| formula | symmetry | method | result |
|---|---|---|---|
| GaZn$_{2}$PN$_{4}$ | Pmn2$_{1}$ | r²SCAN+rVV10 | cell volume (Z = 2) 169.0 Å³; volume per atom 10.56 Å³ |
| ZnCdGeSe$_{4}$ | I$\bar{4}$ | r²SCAN+rVV10 | cell volume 351.1 Å³; number of formula units Z 2 |
| TiO2 | P6222 | SevenNet-l3i5+D3(BJ) (machine-learned potential) | cell volume 178.8 Å³; number of formula units Z 3; volume per atom 19.87 Å³ |
| NaCl-type SnS | - | GGA-PBEsol | cell volume 188.7 Å³; number of atoms in the cell 8 |
| Be3P2 | I41/acd | r²SCAN | cell volume (160 atoms) 2114 Å³ |
| AgTaO2(SeO3) | Pbcm | r²SCAN | cell volume 457.9 Å³; number of formula units Z 4 |
| gamma-TeO2 | P212121 | HSE | cell volume 197.3 Å³; number of atoms in the cell 12; volume per atom 16.44 Å³ |
| CuCo | P$\bar{6}$m2 | GGA-PBEsol | cell volume 21.84 Å³; number of atoms in the cell 2; volume per atom 10.92 Å³ |